Calculated properties

formula	system	functional	remark	result
CuAu(101) on a La2SiO5(−101) substrate	-	r²SCAN+rVV10 with HSE06 band edges	-	electron barrier 3.30 eV
BaZnF4(010) covered by ThGe(100)	-	r²SCAN+rVV10 with HSE06 band edges	this method failed a lab check: a barrier's change between two metals on one substrate	electron barrier 0.69 eV; hole barrier 6.48 eV
MgF2(101) covered by Rh(111)	-	r²SCAN+rVV10 with HSE06 band edges	this method failed a lab check: a barrier's change between two metals on one substrate	electron barrier 3.77 eV; hole barrier 5.86 eV
Fd-3m LaMg2(100) on P63/mmc BaAgP(10-10)	-	r²SCAN+rVV10 with HSE06 band edges	this method failed a lab check: a barrier's change between two metals on one substrate	electron barrier 0.45 eV; hole barrier 0.28 eV
Pt(111) on a LaInO3(100) substrate	-	r²SCAN+rVV10 with HSE06 band edges	-	electron barrier 2.36 eV
P4/mmm SrNb4O6(001) on P63mc KSnAs(10-10)	-	r²SCAN+rVV10 with HSE06 band edges	this method failed a lab check: a barrier's change between two metals on one substrate	electron barrier 0.91 eV; hole barrier -0.05 eV
SiGe(110) covered by Ta2Ni	-	r²SCAN with HSE06 band edges	this method failed its lab check	electron barrier 0.58 eV; hole barrier 0.45 eV
Si/amorphous Hf2Nd2O7 interface	-	r²SCAN with hybrid band edges	a learned potential made the glass; this method failed its lab check; 4f levels left out	electron barrier 1.567 eV; hole barrier 2.965 eV
cubic C(110) covered by TmIn3(110), fit 4	-	r²SCAN+rVV10 with HSE06 band edges	this method failed a lab check: a barrier's change between two metals on one substrate; 4f levels left out	electron barrier 3.98 eV; hole barrier 1.32 eV
4H-SiC/amorphous Nb0.9Er0.1O1.75N0.44 interface	-	r²SCAN with hybrid band edges	a learned potential made the glass; this method failed a lab check: barrier for electrons; 4f levels left out	electron barrier -0.578 eV
Cs2SnCl6(111) covered by W2C(101)	-	r²SCAN+rVV10 with HSE06 band edges	this method failed a lab check: a barrier's change between two metals on one substrate	electron barrier 0.04 eV; hole barrier 3.88 eV
NaF(100) covered by WSi2(001)	-	r²SCAN+rVV10 with HSE06 band edges	this method failed a lab check: a barrier's change between two metals on one substrate	electron barrier 3.60 eV; hole barrier 5.23 eV
Ca2N on β-Ga2O3(010)	-	r²SCAN with HSE06 band edges	this method failed its lab check	electron barrier -0.18 eV; hole barrier 4.37 eV
Cl as an interstitial at the interface of NiSi(212) on Si(001)	1.69×10¹⁴ per cm²	r²SCAN	another sort of site lies lower; an idealized interface; this method failed its lab check	electron barrier 0.37 eV; hole barrier 0.41 eV
diamond(100) covered by Zr3Cu4Si2	-	r²SCAN with HSE06 band edges	this method failed its lab check	electron barrier 4.10 eV; hole barrier 1.20 eV
Fe(110) on a CaMoO4(001) substrate	-	r²SCAN+rVV10 with HSE06 band edges	-	electron barrier 0.622 eV